First-principles data

BaSrNI (R-3m), at T = 300 K
functional: r2SCAN+rVV10
median free path (heat carriers): 10 nm
median speed (heat carriers): 1.8 km/s
median lifetime (heat carriers): 6.1 ps

Ag2MgSnTe4 (I-4), at T = 300 K
functional: r2SCAN+rVV10
median free path (heat carriers): 55 nm
median speed (heat carriers): 1.4 km/s
median lifetime (heat carriers): 35 ps